calcium tin arsenide CaSn2As2 in R-3m
functional: r2SCAN
formation energy: -0.61 eV/atom

MgWS4 in P2/c
functional: PET-MAD-S 1.6 (machine-learned potential)
volume: 20.2 Å³/atom

intermetallic Zr2Nb2Au in I4/mmm
functional: r2SCAN
nearest neighbours (Nb–Nb): 2.84 Å
nearest neighbours (Zr–Au): 2.97 Å

titanium platinum telluride Ti6PtTe2 in P-62m
functional: r2SCAN
bulk modulus: 133 GPa

lithium zinc gallium selenide LiZn2GaSe4 in I-42m
functional: HSE06
mean electron effective mass: 0.18 m_e

RbLu(SO4)2 in P2/c, T = 600 K
functional: r2SCAN
frequency below which heat is carried in 100 nm grains (50%): 49 cm-1

calcium lanthanum vanadium oxide Ca2La3V3O13 in P6_3/m
functional: r2SCAN
volume: 14.5 Å³/atom

intermetallic Sc2Cu7 in R-3m
functional: r2SCAN
plasma frequency: 4.14 eV
rms Fermi velocity: 3.71 ×10⁵ m/s
resistivity times mean free path: 11.8 ×10⁻¹⁶ Ω m²
lowest plasma frequency: 3.61 eV
highest plasma frequency: 5.03 eV
resistivity times mean free path along best axis: 8.84 ×10⁻¹⁶ Ω m²

CeTcPH in P4/nmm
functional: r2SCAN
interband ε2 (0.5 eV): 42
interband ε2 (0.75 eV): 30
interband ε2 (1 eV): 26
interband ε2 (1.25 eV): 25
interband ε2 (1.5 eV): 21
interband ε2 (2 eV): 15

yttrium zinc indium germanide Y3ZnIn3Ge2 in P-62m
functional: r2SCAN
resistivity times mean free path along worst axis: 30.9 ×10⁻¹⁶ Ω m²

Li4ScSbO6 in C2
functional: r2SCAN
electrons per atom (filled shells, Sc 3d): 1.2
band centre from the valence band top (filled shells, Sc 3d): -2.25 eV
electrons per atom (filled shells, Sb 5s): 0.7
band centre from the valence band top (filled shells, Sb 5s): -7.03 eV
electrons per atom (filled shells, Sb 5p): 1.1
band centre from the valence band top (filled shells, Sb 5p): -3.98 eV

hydrogen iodide (HI) in Cmc2_1, at p = 1 GPa
functional: HSE06+D3
calculated smallest direct gap: 4.877 eV

TaNbRhIr in I-4m2
functional: r2SCAN
states at the Fermi level per eV per atom of its element (Ta 5d): 0.79
states at the Fermi level per eV per atom of its element (Nb 4d): 0.88
states at the Fermi level per eV per atom of its element (Rh 4d): 0.36
states at the Fermi level per eV per atom of its element (Ir 5d): 0.33

D8m pentatungsten trisilicide
functional: r2SCAN
adsorption energy of O by r2SCAN: -1.58 eV
adsorption energy of C by r2SCAN: 0.99 eV
adsorption energy of C less that of O by r2SCAN: 2.57 eV

intermetallic Y6Pd13Al4 in Im-3m
functional: r2SCAN
mean Bader charge (Y): 1.75 e
mean Bader charge (Pd): -1.26 e
mean Bader charge (Al): 1.49 e

LiCmTe2 in R-3m
functional: r²SCAN+rVV10
hole mass (in the ab plane): 1.5 m_e
hole mass (along c): 0.34 m_e

intermetallic Ti3In in Pm-3n
functional: HSE06
remark: doubtful: it includes the strain energy of another functional's geometry
formation energy: -0.11 eV/atom

TeSe2 in C2/m, -1% [001] uniaxial strain
functional: optB88-vdW
remark: without LO-TO splitting
highest zone-center phonon frequency: 182 cm-1

sodium mercury fluoride NaHg2F5 in Cmcm
functional: HSE06
calculated band gap: 3.21 eV

intermetallic LaRhIn3 in Pnma
functional: r2SCAN
volume: 24.0 Å³/atom

Rb2PaBr4Cl2 in C2/m
functional: HSE06
calculated band gap: 3.32 eV

body-centered cubic elemental sodium
functional: r2SCAN
remark: metallic, and in good metals electrons carry most of the heat
electronic thermal conductivity by Wiedemann Franz at 300 K: 240 W/(m K)
bulk over shear modulus: 2.65
longitudinal sound speed: 3.38 km/s
transverse sound speed: 1.70 km/s
mean sound speed: 1.90 km/s
Debye temperature: 169 K
minimum lattice thermal conductivity: 0.34 W/(m K)
measured: longitudinal speed of sound 3310 m/s (bcc), transverse speed of sound 1620 m/s (at 12 MHz), Debye temperature 159 K (calorimetric, fit to specific heat near half the Debye temperature)

CaScAlSiO6 in P21/c, at 300 K
functional: r2SCAN
cubic forces at classical thermal displacements percent of harmonic: 14
four phonon percent of heat carrying phonons scattering: 9
tunnelling percent of conductivity: 14

Ir4GaAl2 in I4/mmm
functional: derived from r²SCAN and from the RPA on formation and cohesion (on r²SCAN's orbitals)
disagreement between the RPA's formation energy and the functional's: 0.03 eV per atom